First-principles data

Task: estimate the r2SCAN result for tetragonal Er₂Ti₂O₅S₂ (space group I4/mmm, no. 139).
Answer: electrons per atom (filled shells, Er 5d) 1.5, band centre from the valence band top (filled shells, Er 5d) -3.79 eV, electrons per atom (filled shells, Ti 3d) 2.0, band centre from the valence band top (filled shells, Ti 3d) -5.09 eV, electrons per atom (filled shells, O 2p) 4.9 and band centre from the valence band top (filled shells, O 2p) -4.27 eV

Task: estimate the r2SCAN result for tetragonal YCo₁₂ (space group I4/mmm, no. 139).
Answer: electrons per atom (filled shells, Y 4d) 2.4, band centre from the Fermi level (filled shells, Y 4d) -2.94 eV, electrons per atom (filled shells, Co 3d) 7.8 and band centre from the Fermi level (filled shells, Co 3d) -2.96 eV

Task: estimate the r2SCAN result for orthorhombic NiSbTe (space group Pmn2₁, no. 31).
Answer: electrons per atom (filled shells, Ni 3d) 8.9, band centre from the Fermi level (filled shells, Ni 3d) -2.43 eV, electrons per atom (filled shells, Sb 5s) 1.8, band centre from the Fermi level (filled shells, Sb 5s) -9.50 eV, electrons per atom (filled shells, Sb 5p) 3.2 and band centre from the Fermi level (filled shells, Sb 5p) -3.60 eV

Task: estimate the r2SCAN result for monoclinic Nd₂Re₃B₆ (space group C2/c, no. 15).
Answer: electrons per atom (filled shells, Nd 5d) 2.2, band centre from the Fermi level (filled shells, Nd 5d) -3.12 eV, electrons per atom (filled shells, Re 5d) 5.8, band centre from the Fermi level (filled shells, Re 5d) -3.25 eV, electrons per atom (filled shells, B 2p) 2.4 and band centre from the Fermi level (filled shells, B 2p) -4.43 eV

Task: estimate the r2SCAN+U result for orthorhombic uranium(IV) oxide phosphate (space group Cmce, no. 64).
Answer: electrons per atom (filled shells, O 2p) 4.8 and band centre from the valence band top (filled shells, O 2p) -4.50 eV

Task: estimate the r2SCAN+U+rVV10 result for K2AgMoBr6 (space group R-3m).
Answer: electrons per atom (filled shells, K 3p) 6.0, band centre from the valence band top (filled shells, K 3p) -13.09 eV, electrons per atom (filled shells, Ag 4d) 9.9, band centre from the valence band top (filled shells, Ag 4d) -2.27 eV, electrons per atom (filled shells, Mo 4d) 4.7 and band centre from the valence band top (filled shells, Mo 4d) -2.72 eV

Q: What does r2SCAN give for rhombohedral YScAu₄Zn₂ (space group R3̄m, no. 166)?
A: The electrons per atom (filled shells, Zn 3d) is 10 and the band centre from the Fermi level (filled shells, Zn 3d) is -7.56 eV.

Task: estimate the r2SCAN result for tetragonal RbKPdH₂ (space group I4mm, no. 107).
Answer: electrons per atom (filled shells, H 1s) 1.4 and band centre from the valence band top (filled shells, H 1s) -3.23 eV